DFT results

Within r2SCAN+rVV10, potassium dithiomolybdate (space group C2/c) is found to have a root-mean-square displacement of oxygen atoms along a at 298 K of 0.158 Å, a b-axis RMS displacement of O at 298 K of 0.149 Å, a u$_{rms}$ of O along c at 298 K of 0.155 Å, a root-mean-square displacement of sulfur atoms along a at 298 K of 0.173 Å, a b-axis RMS displacement of S at 298 K of 0.140 Å and a u$_{rms}$ of S along c at 298 K of 0.146 Å. Within r2SCAN+U, NiY$_{2}$BaO$_{5}$ (space group Immm) is found to have a root-mean-square displacement of barium atoms along a at 298 K of 0.109 Å, a b-axis RMS displacement of Ba at 298 K of 0.080 Å, a u$_{rms}$ of Ba along c at 298 K of 0.085 Å, a root-mean-square displacement of yttrium atoms along a at 298 K of 0.066 Å, a b-axis RMS displacement of Y at 298 K of 0.062 Å and a u$_{rms}$ of Y along c at 298 K of 0.058 Å. ZnVSiO5 (space group P-1) was studied in r2SCAN+U, where its root-mean-square displacement of silicon atoms along a at 298 K equals 0.055 Å, its b-axis RMS displacement of Si at 298 K equals 0.062 Å, its u$_{rms}$ of Si along c at 298 K equals 0.068 Å, its root-mean-square displacement of oxygen atoms along a at 298 K equals 0.074 Å, its b-axis RMS displacement of O at 298 K equals 0.081 Å and its u$_{rms}$ of O along c at 298 K equals 0.084 Å. monoclinic GaAlO3 (space group C2/m) was studied in DFT-r2SCAN, where its root-mean-square displacement of gallium atoms along a at 298 K equals 0.063 Å, its b-axis RMS displacement of Ga at 298 K equals 0.058 Å, its u$_{rms}$ of Ga along c at 298 K equals 0.057 Å, its root-mean-square displacement of aluminum atoms along a at 298 K equals 0.060 Å, its b-axis RMS displacement of Al at 298 K equals 0.059 Å and its u$_{rms}$ of Al along c at 298 K equals 0.064 Å. Mg2GeSiN4 (space group Pmn21) was studied in DFT-r2SCAN, where its root-mean-square displacement of magnesium atoms along a at 298 K equals 0.066 Å, its b-axis RMS displacement of Mg at 298 K equals 0.064 Å, its u$_{rms}$ of Mg along c at 298 K equals 0.074 Å, its root-mean-square displacement of germanium atoms along a at 298 K equals 0.055 Å, its b-axis RMS displacement of Ge at 298 K equals 0.054 Å and its u$_{rms}$ of Ge along c at 298 K equals 0.054 Å. C$_{6}$H$_{14}$Cl$_{4}$N$_{4}$ (space group Pnnm) was studied in r2SCAN+rVV10, where its root-mean-square displacement of nitrogen atoms along a at 298 K equals 0.139 Å, its b-axis RMS displacement of N at 298 K equals 0.139 Å, its u$_{rms}$ of N along c at 298 K equals 0.119 Å, its root-mean-square displacement of chlorine atoms along a at 298 K equals 0.184 Å, its b-axis RMS displacement of Cl at 298 K equals 0.145 Å and its u$_{rms}$ of Cl along c at 298 K equals 0.138 Å. Within DFT-r2SCAN, HgHo$_{2}$O$_{4}$ (space group C2/m) is found to have a root-mean-square displacement of holmium atoms along a at 298 K of 0.070 Å, a b-axis RMS displacement of Ho at 298 K of 0.061 Å, a u$_{rms}$ of Ho along c at 298 K of 0.070 Å, a root-mean-square displacement of mercury atoms along a at 298 K of 0.072 Å, a b-axis RMS displacement of Hg at 298 K of 0.101 Å and a u$_{rms}$ of Hg along c at 298 K of 0.071 Å. Within r2SCAN+rVV10, TaRb$_{3}$S$_{4}$ (space group Pnma) is found to have a root-mean-square displacement of sulfur atoms along a at 298 K of 0.147 Å, a b-axis RMS displacement of S at 298 K of 0.174 Å and a u$_{rms}$ of S along c at 298 K of 0.158 Å. Within r2SCAN+rVV10, ZnAg$_{2}$GeTe$_{4}$ (space group I$\bar{4}$) is found to have a u$_{rms}$ of Ag along c at 298 K of 0.176 Å, an rms vibrational amplitude of silver in a direction perpendicular to c at 298 K of 0.177 Å, a u$_{rms}$ of Zn along c at 298 K of 0.141 Å, an rms vibrational amplitude of zinc in a direction perpendicular to c at 298 K of 0.147 Å, a u$_{rms}$ of Ge along c at 298 K of 0.113 Å and an rms vibrational amplitude of germanium in a direction perpendicular to c at 298 K of 0.116 Å. FeSn2 (space group I4/mcm) was studied in DFT-r2SCAN, where its u$_{rms}$ of Fe along c at 298 K equals 0.080 Å, its rms vibrational amplitude of iron in a direction perpendicular to c at 298 K equals 0.077 Å, its u$_{rms}$ of Sn along c at 298 K equals 0.086 Å and its rms vibrational amplitude of tin in a direction perpendicular to c at 298 K equals 0.082 Å. Within DFT-r2SCAN, B3Ga2Li2O9Rb (space group P2/c, monoclinic) is found to have a root-mean-square displacement of rubidium atoms along a at 298 K of 0.155 Å, a b-axis RMS displacement of Rb at 298 K of 0.141 Å, a u$_{rms}$ of Rb along c at 298 K of 0.119 Å, a root-mean-square displacement of lithium atoms along a at 298 K of 0.119 Å, a b-axis RMS displacement of Li at 298 K of 0.100 Å and a u$_{rms}$ of Li along c at 298 K of 0.112 Å. Within r2SCAN+U, strontium cobalt vanadate (space group I4$_{1}$cd) is found to have a u$_{rms}$ of O along c at 298 K of 0.096 Å and an rms vibrational amplitude of oxygen in a direction perpendicular to c at 298 K of 0.094 Å. GaYO$_{3}$ (space group C2/c) was studied in DFT-r2SCAN, where its root-mean-square displacement of yttrium atoms along a at 298 K equals 0.089 Å, its b-axis RMS displacement of Y at 298 K equals 0.074 Å, its u$_{rms}$ of Y along c at 298 K equals 0.067 Å, its root-mean-square displacement of gallium atoms along a at 298 K equals 0.067 Å, its b-axis RMS displacement of Ga at 298 K equals 0.077 Å and its u$_{rms}$ of Ga along c at 298 K equals 0.070 Å. niobium dioxide (space group P2$_{1}$/c) was studied in DFT-r2SCAN, where its root-mean-square displacement of niobium atoms along a at 298 K equals 0.056 Å, its b-axis RMS displacement of Nb at 298 K equals 0.054 Å, its u$_{rms}$ of Nb along c at 298 K equals 0.052 Å, its root-mean-square displacement of oxygen atoms along a at 298 K equals 0.071 Å, its b-axis RMS displacement of O at 298 K equals 0.073 Å and its u$_{rms}$ of O along c at 298 K equals 0.070 Å. potassium metatitanate (space group Cmcm) was studied in DFT-r2SCAN, where its root-mean-square displacement of oxygen atoms along a at 298 K equals 0.128 Å, its b-axis RMS displacement of O at 298 K equals 0.123 Å and its u$_{rms}$ of O along c at 298 K equals 0.124 Å. GaMnLa$_{2}$O$_{6}$ (space group P2$_{1}$/c) was studied in r2SCAN+U, where its root-mean-square displacement of lanthanum atoms along a at 298 K equals 0.069 Å, its b-axis RMS displacement of La at 298 K equals 0.073 Å, its u$_{rms}$ of La along c at 298 K equals 0.071 Å, its root-mean-square displacement of manganese atoms along a at 298 K equals 0.057 Å, its b-axis RMS displacement of Mn at 298 K equals 0.055 Å and its u$_{rms}$ of Mn along c at 298 K equals 0.062 Å.